Cd2SnSe4 (I-4) was studied in a thermal average over PBEsol's bands (fitted to HSE06's, with spin-orbit coupling), where its hole transport effective mass m*σ from HSE06 bands equals 0.713 mₑ.
Ag2CO3 (P21/m) was studied in a thermal average over PBEsol's bands (fitted to HSE06's), where its hole transport effective mass m*σ from HSE06 bands equals 1.140 mₑ.
CdSiAsP (I212121) was studied in a thermal average over PBEsol's bands (fitted to HSE06's, with spin-orbit coupling), where its hole transport effective mass m*σ from HSE06 bands equals 0.410 mₑ.